Simulation summary

Formula & Symmetry & Functional & Remark & Energy of mixing from MgCN2 and BaCN2 in the R-3m structure [meV/atom] \\
\hline
BaMg3C4N8 & R-3m, no. 166 & r2SCAN & doubtful: the cell and its end members may not have kept one structure & 116.6 \\